Simulation summary

crystal, space group, functional, result
Pb₂Li₂O₃, "P2₁/c, monoclinic", r²SCAN+rVV10 shifted to the HSE06 gap, refractive index n for 589 nm light polarised almost normal to the a–b plane 2.15; RI at 589 nm (vibration direction 7° from a) 2.30; nb(589 nm) 2.34
cesium tetraperoxotungstate(VI), "P2₁/c, monoclinic", r²SCAN shifted to the HSE06 gap, n at 589 nm along the indicatrix axis 32° from the crystallographic c axis 1.73; nb(589 nm) 1.75; RI at 589 nm (vibration direction 58° from a) 1.77